r2SCAN shifted to the HSE06 gap predicts that Zn2(SeO4)(TeO3) [#4] has an onset of direct absorption at 1 per μm of 5.41 eV, a calculated onset above band gap of 0.14 eV, an onset of direct absorption at 10 per μm of 5.58 eV, a direct absorption at 589 nm of 0.00 per μm and an efficiency of an ideal solar cell 0.5 μm thick by direct absorption of 0.0 %. r2SCAN shifted to the HSE06 gap gives Li4CeO4 [#63] an onset of direct absorption at 1 per μm of 3.92 eV, a calculated onset above band gap of 0.22 eV, an onset of direct absorption at 10 per μm of 4.04 eV, a direct absorption at 589 nm of 0.00 per μm and an efficiency of an ideal solar cell 0.5 μm thick by direct absorption of 0.3 %. r2SCAN+U shifted to the HSE06 gap predicts that NaTiCl2F2 [#15] has an onset of direct absorption at 1 per μm of 4.16 eV, a calculated onset above band gap of 0.71 eV, an onset of direct absorption at 10 per μm of 4.89 eV, a direct absorption at 589 nm of 0.00 per μm and an efficiency of an ideal solar cell 0.5 μm thick by direct absorption of 0.3 %. r2SCAN shifted to the HSE06 gap gives ZnIn2F4 [#139] an onset of direct absorption at 1 per μm of 3.53 eV, a calculated onset above band gap of 0.12 eV, an onset of direct absorption at 10 per μm of 3.64 eV, a direct absorption at 589 nm of 0.00 per μm and an efficiency of an ideal solar cell 0.5 μm thick by direct absorption of 1.1 %. r2SCAN+rVV10 shifted to the HSE06 gap predicts that C11H17NO3 [P1] has an onset of direct absorption at 1 per μm of 5.77 eV, a calculated onset above band gap of 0.01 eV, an onset of direct absorption at 10 per μm of 5.79 eV, a direct absorption at 589 nm of 0.00 per μm and an efficiency of an ideal solar cell 0.5 μm thick by direct absorption of 0.0 %. r2SCAN+rVV10 shifted to the HSE06 gap predicts that Cs2ThS3 [#12] has an onset of direct absorption at 1 per μm of 3.91 eV, a calculated onset above band gap of 0.28 eV, an onset of direct absorption at 10 per μm of 4.11 eV, a direct absorption at 589 nm of 0.00 per μm and an efficiency of an ideal solar cell 0.5 μm thick by direct absorption of 0.1 %. r2SCAN+U shifted to the HSE06 gap predicts that CaLaCrTiO6 [#7] has an onset of direct absorption at 1 per μm of 4.12 eV, a calculated onset above band gap of 0.51 eV, an onset of direct absorption at 10 per μm of 4.32 eV, a direct absorption at 589 nm of 0.00 per μm and an efficiency of an ideal solar cell 0.5 μm thick by direct absorption of 0.0 %. r2SCAN shifted to the HSE06 gap gives Sr2AcSbO6 [#14] an onset of direct absorption at 1 per μm of 5.77 eV, a calculated onset above band gap of 0.78 eV, an onset of direct absorption at 10 per μm of 6.13 eV, a direct absorption at 589 nm of 0.00 per μm and an efficiency of an ideal solar cell 0.5 μm thick by direct absorption of 0.0 %. r2SCAN shifted to the HSE06 gap + spin-orbit coupling predicts that BaPbBr4 [#123] has an onset of direct absorption at 1 per μm of 3.25 eV, a calculated onset above band gap of 0.15 eV, an onset of direct absorption at 10 per μm of 3.83 eV, a direct absorption at 589 nm of 0.00 per μm and an efficiency of an ideal solar cell 0.5 μm thick by direct absorption of 2.5 %. r2SCAN+U+rVV10 shifted to the HSE06 gap gives SrMn3Br8 [#166] an onset of direct absorption at 1 per μm of 5.02 eV, a calculated onset above band gap of 0.54 eV, an onset of direct absorption at 10 per μm of 5.54 eV, a direct absorption at 589 nm of 0.00 per μm and an efficiency of an ideal solar cell 0.5 μm thick by direct absorption of 0.0 %. r2SCAN+rVV10 shifted to the HSE06 gap gives RbCaCdCl5 [#15] an onset of direct absorption at 1 per μm of 5.58 eV, a calculated onset above band gap of 0.05 eV, an onset of direct absorption at 10 per μm of 6.09 eV, a direct absorption at 589 nm of 0.00 per μm and an efficiency of an ideal solar cell 0.5 μm thick by direct absorption of 0.0 %. r2SCAN+rVV10 shifted to the HSE06 gap gives LiReO2F4 [#113] an onset of direct absorption at 1 per μm of 5.01 eV, a calculated onset above band gap of 0.00 eV, an onset of direct absorption at 10 per μm of 5.89 eV, a direct absorption at 589 nm of 0.00 per μm and an efficiency of an ideal solar cell 0.5 μm thick by direct absorption of 0.0 %. r2SCAN+rVV10 shifted to the HSE06 gap predicts that RbKGeS3 [#12] has an onset of direct absorption at 1 per μm of 3.66 eV, a calculated onset above band gap of 0.37 eV, an onset of direct absorption at 10 per μm of 4.41 eV, a direct absorption at 589 nm of 0.00 per μm and an efficiency of an ideal solar cell 0.5 μm thick by direct absorption of 0.6 %. r2SCAN shifted to the HSE06 gap + spin-orbit coupling gives LaBiO2Cl2 [#99] an onset of direct absorption at 1 per μm of 3.50 eV, a calculated onset above band gap of 0.36 eV, an onset of direct absorption at 10 per μm of 4.09 eV, a direct absorption at 589 nm of 0.00 per μm and an efficiency of an ideal solar cell 0.5 μm thick by direct absorption of 1.1 %. r2SCAN shifted to the HSE06 gap gives ZnGaAlSe4 [#82] an onset of direct absorption at 1 per μm of 3.03 eV, a calculated onset above band gap of 0.03 eV, an onset of direct absorption at 10 per μm of 3.75 eV, a direct absorption at 589 nm of 0.00 per μm and an efficiency of an ideal solar cell 0.5 μm thick by direct absorption of 4.2 %. r2SCAN shifted to the HSE06 gap gives alpha-LiUO2(AsO4) [#2] an onset of direct absorption at 1 per μm of 4.71 eV, a calculated onset above band gap of 0.16 eV, an onset of direct absorption at 10 per μm of 5.03 eV, a direct absorption at 589 nm of 0.00 per μm and an efficiency of an ideal solar cell 0.5 μm thick by direct absorption of 0.0 %. r2SCAN shifted to the HSE06 gap predicts that CuSeO3·2H2O [P212121] has an onset of direct absorption at 1 per μm of 4.17 eV, a calculated onset above band gap of 0.02 eV, an onset of direct absorption at 10 per μm of 4.35 eV, a direct absorption at 589 nm of 0.00 per μm and an efficiency of an ideal solar cell 0.5 μm thick by direct absorption of 0.0 %. r2SCAN shifted to the HSE06 gap predicts that WMoO6 [#160] has an onset of direct absorption at 1 per μm of 4.02 eV, a calculated onset above band gap of 0.76 eV, an onset of direct absorption at 10 per μm of 4.42 eV, a direct absorption at 589 nm of 0.00 per μm and an efficiency of an ideal solar cell 0.5 μm thick by direct absorption of 0.5 %. r2SCAN+rVV10 shifted to the HSE06 gap predicts that CsLuS2 [#194] has an onset of direct absorption at 1 per μm of 3.90 eV, a calculated onset above band gap of 0.85 eV, an onset of direct absorption at 10 per μm of 4.03 eV, a direct absorption at 589 nm of 0.00 per μm and an efficiency of an ideal solar cell 0.5 μm thick by direct absorption of 0.1 %. r2SCAN+rVV10 shifted to the HSE06 gap gives C5H4N4O [#14] an onset of direct absorption at 1 per μm of 4.24 eV, a calculated onset above band gap of 0.03 eV, an onset of direct absorption at 10 per μm of 4.30 eV, a direct absorption at 589 nm of 0.00 per μm and an efficiency of an ideal solar cell 0.5 μm thick by direct absorption of 0.0 %. r2SCAN+rVV10 shifted to the HSE06 gap predicts that C9H6IN [P21/c] has an onset of direct absorption at 1 per μm of 3.30 eV, a calculated onset above band gap of 0.11 eV, an onset of direct absorption at 10 per μm of 3.52 eV, a direct absorption at 589 nm of 0.00 per μm and an efficiency of an ideal solar cell 0.5 μm thick by direct absorption of 2.2 %. r2SCAN shifted to the HSE06 gap gives ThPaSi2O8 [#119] an onset of direct absorption at 1 per μm of 3.69 eV, a calculated onset above band gap of 0.66 eV, an onset of direct absorption at 10 per μm of 7.40 eV, a direct absorption at 589 nm of 0.00 per μm and an efficiency of an ideal solar cell 0.5 μm thick by direct absorption of 0.7 %. r2SCAN+rVV10 shifted to the HSE06 gap gives C10H10CdCl2N2 [#14] an onset of direct absorption at 1 per μm of 5.01 eV, a calculated onset above band gap of 0.35 eV, an onset of direct absorption at 10 per μm of 5.70 eV, a direct absorption at 589 nm of 0.00 per μm and an efficiency of an ideal solar cell 0.5 μm thick by direct absorption of 0.0 %. r2SCAN shifted to the HSE06 gap gives Rb3Dy2ErO6 [#12] (remark: 4f levels left out) an onset of direct absorption at 1 per μm of 5.27 eV, a calculated onset above band gap of 0.18 eV, an onset of direct absorption at 10 per μm of 5.57 eV, a direct absorption at 589 nm of 0.00 per μm and an efficiency of an ideal solar cell 0.5 μm thick by direct absorption of 0.0 %.